DFT results

Mg6ZnIn12 (No. 148) | DFT-r2SCAN | absolute value of eQV_zz/h at the zinc nucleus 6.57 MHz | highest Zn NQR frequency 1.97 MHz
C10H8Ag3ClN2O4S2 (No. 15) | r2SCAN+rVV10 | absolute value of eQV_zz/h at the sulfur nucleus 27.5 MHz | highest S NQR frequency 13.9 MHz | principal component of the electric field gradient at the chlorine site -0.139 ×10²¹ V/m² | asymmetry parameter η of the Cl EFG tensor 0.89 | absolute value of eQV_zz/h at the chlorine nucleus 0.274 MHz | highest Cl NQR frequency 0.154 MHz
LaMg4Zn2 (No. 65) | DFT-r2SCAN | absolute value of eQV_zz/h at the zinc nucleus 3.83 MHz | highest Zn NQR frequency 1.09 MHz
C26H32Cl2MnN4O2 (No. 2) | r2SCAN+rVV10 | absolute value of eQV_zz/h at the oxygen nucleus 7.89 MHz | highest O NQR frequency 2.18 MHz | principal component of the electric field gradient at the chlorine site 3.16 ×10²¹ V/m² | asymmetry parameter η of the Cl EFG tensor 0.89 | absolute value of eQV_zz/h at the chlorine nucleus 6.25 MHz | highest Cl NQR frequency 3.51 MHz
NaLiNH (No. 62) | DFT-r2SCAN | absolute value of eQV_zz/h at the lithium nucleus 0.409 MHz | highest Li NQR frequency 0.213 MHz | principal component of the electric field gradient at the nitrogen site 5.67 ×10²¹ V/m² | asymmetry parameter η of the N EFG tensor 0.38 | absolute value of eQV_zz/h at the nitrogen nucleus 2.80 MHz | highest N NQR frequency 2.37 MHz
SrAuZn2In (No. 44) | DFT-r2SCAN | absolute value of eQV_zz/h at the indium nucleus 103 MHz | highest In NQR frequency 16.8 MHz
Ni2PdGe4 (No. 166) | DFT-r2SCAN | absolute value of eQV_zz/h at the palladium nucleus 138 MHz | highest Pd NQR frequency 41.4 MHz
MnPt6Ga (No. 123) | DFT-r2SCAN | absolute value of eQV_zz/h at the gallium nucleus 1.08 MHz | highest Ga NQR frequency 0.541 MHz